| formula | space group | case | theory | remark | work function φ [eV] |
|---|---|---|---|---|---|
| La2Pd2AsPO2 | P4mm | (101) surface, ending in La over PdO and P | r2SCAN | - | 2.8 |
| Ti4PdCu (100) surface | Cmmm | - | r2SCAN | - | 3.9 |
| CaYRh2Zn (001) surface | Imm2 | Y-terminated, with Rh2Zn beneath | r2SCAN | - | 2.5 |
| ordered Sr0.25Ca0.75Al2 (01-12) surface | R3m | terminated by 6 Al, with 2 Ca beneath | r2SCAN | - | 4.4 |
| Sc4AsTe3 (010) surface | Cmmm | Sc2AsTe-terminated, with Sc beneath | r2SCAN | - | 3.4 |
| Ru2AlSi (103) surface | P4/mmm | - | r2SCAN | - | 4.5 |
| RhInBi (110) surface | F-43m | 16.0 Å thick film | SG4 | - | 4.2 |
| Ti2Rh3 | - | (001) slab, t ≈ 8 Å, outermost Rh atoms replaced with Ir | MS0 | - | 4.7 |
| Ru2Pt3 | R-3m | (10-11) surface, 4.7 Å film | r2SCAN | - | 5.2 |
| filled skutterudite BaRu4Sb12 (100) surface | - | terminated by 4 Sb, with 4 Ru beneath | r2SCAN | - | 4.6 |
| TiTaMoGa | P4mm | (100) surface, ending in TiTa over MoGa | r2SCAN | - | 4.2 |
| Y3In (10-12) surface | P63/mmc | - | r2SCAN | - | 3.1 |
| SnNb5Se8 (010) surface | C2/m | SnNb5Se8-terminated, with SnNb5Se8 beneath | r2SCAN | - | 4.6 |
| Ni2SnSb | - | (010) slab, ≈10-Å-thick layer, indices in the ordered crystal's lattice basis | PBEsol | - | 4.5 |
| Ni4Au2Si7 (20-1) surface | C2/m | spin-unpolarized | r2SCAN | - | 4.9 |
| HfTaW2Si2 (110) surface | Fmm2 | 8.7 Å thick film | OFR2 | - | 4.0 |
| Mn3AuN (110) surface | Pm-3m | terminated by a half-occupied layer of Mn, with MnAuN beneath | r2SCAN | - | 3.9 |
| Sr2Au2Bi | - | (110) slab, thickness t ≈ 14 Å (ordered-cell indices), La substitution at the outermost Sr sites | HISS | doubtful | 2.8 |
| La2RhIn8 (100) surface | P4/mmm | terminated by 5 In, with La2RhIn3 beneath | r2SCAN | - | 4.2 |
| Pt2ZnGa2 | P4/mbm | (100) surface, 13.9 Å film | PBEsol | - | 4.9 |
| ordered Ba0.5Sr0.5RuGe (001) surface | P4mm | Ba-terminated, with Ge beneath | r2SCAN | - | 2.1 |
| SrScP (100) surface | P4/nmm | 16.6 Å thick film | PBEsol | - | 3.2 |
| Mo3Co2NiSi3 (11-20) surface | P3m1 | 5.7 Å thick film | PBEsol | - | 4.6 |
| TaV2B6 (10-10) surface | P6/mmm | VB2-terminated, with TaB2 beneath | r2SCAN | - | 5.3 |
| Pd3Pt2 (105) surface | I4/mmm | - | PBEsol | - | 5.5 |
| TaNbCN (11-20) surface | P3m1 | 6.0 Å thick film | r2SCAN | - | 4.3 |
| Mn2FePb3 (041) surface | Cmmm | - | r2SCAN | - | 4.0 |
| SrMgGa4 (11-20) surface | P-6m2 | 4.4 Å thick film | PBEsol | - | 3.7 |
| Cu2HgGeTeSe3 (11-1) surface | Cm | Hg-terminated, with Se beneath | r2SCAN+rVV10 | - | 5.3 |
| La2ScTe2S2 (100) surface | I4/mmm | 11.9 Å thick film | LDA | - | 3.5 |
| ordered Hf0.5Ti0.5Pt2Zn (111) surface | P4/mmm | - | r2SCAN | - | 4.3 |
| Fe7Ge3 (11-2) surface | C2/m | - | r2SCAN | - | 4.6 |